Computed values

We ran PBEsol on ilmenite-type LiNbO3 (space group R-3) and found that its unit cell volume (hexagonal axes, 30 atoms) is 330.1 Å³. We ran r²SCAN on ScGaAlN3 (scandium gallium aluminum nitride) (space group Cc) and found that its unit cell volume is 285.6 Å³ and its number of atoms in the cell is 24.